Within r2SCAN+rVV10, amorphous La39Ti37Si24 oxide (remark: a learned potential made the glass) is found to have a phonon entropy at 300 K of 2.35 k_B per atom and a zero-point energy of 74.1 meV/atom.
Hf23.1Si7.1La3.7O66 glass was studied in r2SCAN+rVV10 (remark: a learned potential made the glass), where its phonon entropy at 300 K equals 2.38 k_B per atom and its zero-point energy equals 73.5 meV/atom.
Within r2SCAN+rVV10, Hf22.2Si6.9Zr5.5O57.5N7.8 glass (remark: a learned potential made the glass) is found to have a phonon entropy at 300 K of 2.26 k_B per atom and a zero-point energy of 75.2 meV/atom.
glassy CoCrP (atomic ratio Co:Cr:P = 76:12:12) was studied in r2SCAN (remark: a learned potential made the glass), where its phonon entropy at 300 K equals 3.48 k_B per atom and its zero-point energy equals 38.6 meV/atom.
Within r2SCAN+rVV10, La18Nb6.8Si6.1Bi5O64 glass (remark: a learned potential made the glass) is found to have a phonon entropy at 300 K of 2.78 k_B per atom and a zero-point energy of 64.5 meV/atom.
glassy Ca7Mg3 was studied in r2SCAN (remark: a learned potential made the glass), where its phonon entropy at 300 K equals 4.91 k_B per atom and its zero-point energy equals 23.4 meV/atom.
Within r2SCAN+rVV10, Hf18Ti8Zr7.3O66.7 glass (remark: a learned potential made the glass) is found to have a phonon entropy at 300 K of 2.27 k_B per atom and a zero-point energy of 70.0 meV/atom.
amorphous Zr50Ti40Ba10 oxide was studied in r2SCAN+rVV10 (remark: a learned potential made the glass), where its phonon entropy at 300 K equals 2.30 k_B per atom and its zero-point energy equals 69.2 meV/atom.
Within r2SCAN+rVV10, Si23.7B17.1O31.4N27.8 glass (remark: a learned potential made the glass) is found to have a phonon entropy at 300 K of 1.32 k_B per atom and a zero-point energy of 119 meV/atom.
Within r2SCAN+rVV10, amorphous In42Si30Mg14Zn14 oxide (remark: a learned potential made the glass) is found to have a phonon entropy at 300 K of 2.29 k_B per atom and a zero-point energy of 76.7 meV/atom.
Within r2SCAN+rVV10, Sn26.6Ga4.6Zn4.3O64.5 glass (remark: a learned potential made the glass) is found to have a phonon entropy at 300 K of 2.39 k_B per atom and a zero-point energy of 68.3 meV/atom.
Within r2SCAN, glassy FeBC (atomic ratio Fe:B:C = 79:15:6) (remark: a learned potential made the glass) is found to have a phonon entropy at 300 K of 2.91 k_B per atom and a zero-point energy of 49.9 meV/atom.